Computed values

Compound; Space group; Theory; Result
NbW3; P4/mmm; r²SCAN; "unscreened intraband plasma energy 7.15 eV; energy of the lowest plasmon mode 15.21 eV; quasi-static Q_LSPR (−ε1/ε2) at 633 nm 0.14; solar absorptance of an opaque sample 36 %; light transmittance τv of a 10 nm layer 19 %; width of the hyperbolic region 0.00 eV"
Zr4CuAl; I422; r²SCAN; "unscreened intraband plasma energy 2.31 eV; minimum Drude plasma frequency over polarization directions 2.20 eV; energy of the lowest plasmon mode 15.80 eV; quasi-static Q_LSPR (−ε1/ε2) at 633 nm 0.22; solar absorptance of an opaque sample 36 %; light transmittance τv of a 10 nm layer 20 %"
MgPtSi; Pnma; r²SCAN; "unscreened intraband plasma energy 4.82 eV; minimum Drude plasma frequency over polarization directions 3.16 eV; energy of the lowest plasmon mode 18.53 eV; quasi-static Q_LSPR (−ε1/ε2) at 633 nm 0.34; solar absorptance of an opaque sample 42 %; light transmittance τv of a 10 nm layer 33 %"
CaInSe2; P4/mmm; r2SCAN+rVV10; "unscreened intraband plasma energy 4.40 eV; minimum Drude plasma frequency over polarization directions 3.74 eV; energy of the lowest plasmon mode 1.63 eV; interband threshold energy Eib 2.34 eV; energy width of the transparent range above the plasmon 0.71 eV; solar absorptance of an opaque sample 56 %"
TiNbP; Pnma; r²SCAN; "unscreened intraband plasma energy 2.79 eV; minimum Drude plasma frequency over polarization directions 2.61 eV; energy of the lowest plasmon mode 20.54 eV; solar absorptance of an opaque sample 41 %; light transmittance τv of a 10 nm layer 20 %; width of the hyperbolic region 0.00 eV"
SrNi2Ga2; I4/mmm; r²SCAN; "unscreened intraband plasma energy 5.29 eV; minimum Drude plasma frequency over polarization directions 4.74 eV; energy of the lowest plasmon mode 13.16 eV; quasi-static Q_LSPR (−ε1/ε2) at 633 nm 0.51; solar absorptance of an opaque sample 39 %; light transmittance τv of a 10 nm layer 39 %"
La3Rh2Cu4; C2/m; r²SCAN; "unscreened intraband plasma energy 3.12 eV; minimum Drude plasma frequency over polarization directions 2.53 eV; energy of the lowest plasmon mode 10.47 eV; solar absorptance of an opaque sample 43 %; light transmittance τv of a 10 nm layer 21 %; width of the hyperbolic region 0.00 eV"
AgCoTe4; C2/m; r2SCAN+rVV10; "unscreened intraband plasma energy 3.04 eV; minimum Drude plasma frequency over polarization directions 2.04 eV; energy of the lowest plasmon mode 17.08 eV; quasi-static Q_LSPR (−ε1/ε2) at 633 nm 0.13; solar absorptance of an opaque sample 41 %; light transmittance τv of a 10 nm layer 19 %"